Compound	Space group	Method	Result
Cs3Sc2ZrTe6	C2/m	r2SCAN+rVV10	magnetisation 0.011 T; spin polarisation at Fermi level 19 %
YNi5P2	Immm	DFT (r2SCAN)	magnetisation 0.092 T; spin polarisation at Fermi level -23 %
Sr3PtO6	R-3	DFT (r2SCAN)	magnetisation 0.15 T; spin polarisation at Fermi level -100 %
BaEu2Mn2O7	Cmcm	r2SCAN+U	magnetisation 1.53 T; spin polarisation at Fermi level 100 %
Sc2CrFe3	P63/mmc	DFT (r2SCAN)	magnetisation 0.37 T; spin polarisation at Fermi level -2 %
Sc2HfRu3Ge3	Amm2	DFT (r2SCAN)	magnetisation 0.001 T; spin polarisation at Fermi level 5 %
Ni2PtIn	I-4m2	DFT (r2SCAN)	magnetisation 0.21 T
Y6FeAs2	Pmc21	DFT (r2SCAN)	magnetisation 0.12 T; spin polarisation at Fermi level 31 %
Ni2RhZn	Cmmm	DFT (r2SCAN)	magnetisation 0.23 T; spin polarisation at Fermi level -27 %
K2MnBr6	P21/c	r2SCAN+U+rVV10	magnetisation 0.13 T
AgMnF5	C2/c	r2SCAN+U	magnetisation 0.36 T; spin polarisation at Fermi level 100 %
CuRh2O4	I41/amd	DFT (r2SCAN)	magnetisation 0.15 T; spin polarisation at Fermi level -94 %
BaMgZnGa	R3m	DFT (r2SCAN)	magnetisation 0.054 T; spin polarisation at Fermi level -12 %
CrGeTe4	Imma	r2SCAN+rVV10	magnetisation 0.16 T; spin polarisation at Fermi level 11 %
CsPu2Cl8	P4/mmm	r2SCAN+rVV10	magnetisation 0.30 T
FeRhIrZn	F-43m	DFT (r2SCAN)	magnetisation 0.94 T; spin polarisation at Fermi level 45 %
MnVTe3	P21/m	r2SCAN+rVV10	magnetisation 0.55 T; spin polarisation at Fermi level 93 %
LaMnSbO	P4/nmm	DFT (r2SCAN)	magnetisation 0.00 T
NbNi4Ru	F-43m	DFT (r2SCAN)	magnetisation 0.35 T; spin polarisation at Fermi level -33 %
Ca3EuMn2O8	P4mm	r2SCAN+U	magnetisation 0.016 T; spin polarisation at Fermi level -71 %
C12H12CuN2O6S	C2/c	r2SCAN+rVV10	magnetisation 0.036 T
Sc3MgAg	Cmcm	DFT (r2SCAN)	magnetisation 0.17 T; spin polarisation at Fermi level 1 %
CaLa6Mg2	C2/m	DFT (r2SCAN)	magnetisation 0.013 T; spin polarisation at Fermi level 4 %
Ta4MoOSe9	R3m	r2SCAN+rVV10	magnetisation 0.053 T; spin polarisation at Fermi level 15 %
CrRhO4	I41md	r2SCAN+U	magnetisation 0.19 T; spin polarisation at Fermi level 99 %
Sr6Ca7	R-3m	DFT (r2SCAN)	magnetisation 0.010 T; spin polarisation at Fermi level 14 %
RbNpO2(NO3)3	R-3c	r2SCAN+U	magnetisation 0.049 T
FeNi2Rh	P4/mmm	DFT (r2SCAN)	magnetisation 1.35 T; spin polarisation at Fermi level -30 %
VMnB4	P6/mmm	DFT (r2SCAN)	magnetisation 0.55 T; spin polarisation at Fermi level -45 %
La4Co3MnO12	P-1	DFT (r2SCAN)	magnetisation 0.51 T; spin polarisation at Fermi level -100 %
Fe2Pd3	I4/mmm	DFT (r2SCAN)	magnetisation 1.22 T; spin polarisation at Fermi level -61 %
Fr2NaGdCl6	Fm-3m	r2SCAN+rVV10	magnetisation 0.26 T